Simulation summary

sulvanite Cu3NbTe4 in P-43m, #215, temperature: 300 by Boltzmann equation in the hybrid HSE06 → mean phonon thermal conductivity at room temperature from Boltzmann transport with the HSE06 hybrid functional 4.35 W/(m K), lowest directional lattice thermal conductivity at room temperature from the Boltzmann transport equation with HSE06 4.35 W/(m K), lattice thermal conductivity anisotropy ratio κ_max/κ_min at room temperature (BTE, HSE06) 1.00, HSE06-BTE average phonon linewidth normalized by frequency at room temperature 1.18 %, coherence fraction κ_C/κ_L at room temperature (HSE06, BTE) 1.13 %